First-principles data

- monoclinic Ba2SrWO6 in P21/c: r2SCAN conventional cell volume 317.0 Å³, number of atoms in the cell 20, volume per atom 15.85 Å³
- hexagonal FrNdPo2 in P63/mmc: r²SCAN+rVV10 cell volume V (Z = 2) 355.1 Å³
- Hf2SnSiO8 in I-4m2: MACE-MPA-0 (machine-learned potential) unit cell volume 294.6 Å³, number of formula units Z 2
- CeBiO2Te in P21/m: MACE-MPA-0 (machine-learned potential) volume of the conventional unit cell 240.7 Å³, number of formula units Z 2
- monoclinic MgZnCdO3 in Cm: PBEsol cell volume (24 atoms) 316.3 Å³, volume per atom 13.18 Å³
- monoclinic AlPSe2S2 in C2: HSE06 conventional cell volume 408.1 Å³, number of formula units Z 2
- orthorhombic CuV2O6 in Pbcn: PBEsol unit cell volume 350.6 Å³, number of atoms in the cell 36
- monoclinic Ba4Se2BrCl3 in Cm: r²SCAN+SOC unit-cell volume 704.7 Å³, number of atoms in the cell 20
- tetragonal AcCuAs2 in I4/mmm: r²SCAN+rVV10 cell volume (Z = 4) 354.1 Å³
- tetragonal Ca2ZnSi2O7 in P-421m: r2SCAN unit cell volume 304.6 Å³, number of atoms in the cell 24
- cuprite (Cu2O): PET-MAD-S 1.6 (machine-learned potential) unit cell volume 76.31 Å³, number of atoms in the cell 6, volume per atom 12.72 Å³
- CdHgZn2S4 in P1: PBEsol unit-cell volume 352.1 Å³, number of formula units Z 2
- tetragonal LaFeO2S in P4/mmm: SevenNet-l3i5 (machine-learned potential) conventional cell volume (5 atoms) 73.78 Å³
- Mg2PtZn in Fm-3m: r2SCAN cell volume V 257.3 Å³, number of atoms in the cell 16, volume per atom 16.08 Å³
- alpha-W: r2SCAN volume of the conventional unit cell 31.41 Å³, number of atoms in the cell 2
- monoclinic Rb2NaTl3Cl6 in C2/m: r²SCAN+rVV10 volume of the conventional unit cell (Z = 2) 747.1 Å³